Computed values

## C21H30AuF6Sb [R3, rhombohedral]
r2SCAN+rVV10 results
bulk modulus: 14 GPa

## antifluorite Na2Se [Fm-3m]
r2SCAN+rVV10 results
bulk modulus: 27 GPa

## Ba1 Cu3 Te3 [P6_3/m, hexagonal]
r2SCAN+rVV10 results
bulk modulus: 34 GPa

## MgLu2Al7 [P-4m2]
PET-OMat-S (machine-learned potential) results
bulk modulus: 64 GPa

## ZnMoN2 [P63/mmc]
r2SCAN results
bulk modulus: 276 GPa

## Ag2 Ge1 Hg1 S2 Se2 [Fmm2, orthorhombic]
PET-OMat-S (machine-learned potential) results
bulk modulus: 47 GPa

## La2 N4 Sr3 [C2/m, monoclinic]
r2SCAN results
bulk modulus: 50 GPa

## Cs1 K1 Li2 Se2 [P4mm, tetragonal]
MACE-MPA-0 (machine-learned potential) results
bulk modulus: 15 GPa

## ScTaNi4Al2 [P4/mmm]
r2SCAN results
bulk modulus: 167 GPa

## Ir3 Ni4 [I4/mmm, tetragonal]
r2SCAN results
bulk modulus: 258 GPa

## Cu1 Ru3 Y4 [P4/mmm, tetragonal]
r2SCAN results
bulk modulus: 108 GPa

## SiO2 [C2/m], no spin
r2SCAN+rVV10 results
bulk modulus: 34 GPa
measured: SiO2 (amorphous, fused silica): bulk modulus 36.9 GPa (Corning 7940)